Calculated properties

OFR2 predicts that tetragonal Au₂PtIn₃ in P4/mmm has a cell volume (Z = 1) of 114.4 Å³.
rVV10 predicts that trigonal In₃SeF₇ in P3m1 has a cell volume of 232.2 Å³ and a number of atoms in the cell of 11.
r²SCAN predicts that InAlB2N4 in Pm has a cell volume (8 atoms) of 82.05 Å³ and a volume per atom of 10.26 Å³.
r2SCAN+U predicts that triclinic MnPrGeO₅ in P1̄ has a cell volume of 201.0 Å³ and a number of formula units Z of 2.
GGA-PBEsol predicts that orthorhombic WSO₂ in Cmmm has a cell volume of 437.7 Å³ and a number of formula units Z of 6.
DFT-LDA gives orthorhombic GaInCu₂Se₂S₂ in Fmm2 a cell volume of 667.2 Å³ and a number of formula units Z of 4.
GGA-PBEsol predicts that IrB in P-6m2 has a cell volume (2 atoms) of 21.28 Å³.
SevenNet-0 (machine-learned potential) predicts that hexagonal BaTiS3 in P63/mmc has a cell volume (10 atoms) of 235.6 Å³ and a volume per atom of 23.56 Å³.
r²SCAN gives cubic IrFeZr₂ in Fm3̄m a cell volume of 276.0 Å³, a number of formula units Z of 4 and a volume per atom of 17.25 Å³.
GGA-PBEsol gives cubic AgAu₄Pd in F4̄3m a cell volume (Z = 4) of 429.7 Å³.
BEEF-vdW gives orthorhombic SnIr in Cmcm a cell volume of 161.7 Å³ and a number of atoms in the cell of 8.
MS2 predicts that hexagonal LaSiGe in P6/mmm has a cell volume (6 atoms) of 133.8 Å³ and a volume per atom of 22.30 Å³.
r²SCAN gives rhombohedral V₃NbTi₂N₆ in R3 a cell volume (hexagonal axes) of 338.7 Å³, a number of formula units Z of 3 and a volume per atom of 9.409 Å³.
r²SCAN predicts that BaHfSi3O9 in P-6c2 has a cell volume (28 atoms) of 397.9 Å³.
r²SCAN predicts that K2RbBiI6 in Fm-3m has a cell volume of 2179 Å³ and a number of formula units Z of 4.
DFT-LDA predicts that Ga2Al2N3Sb in Cm has a cell volume (Z = 2) of 237.0 Å³ and a volume per atom of 14.81 Å³.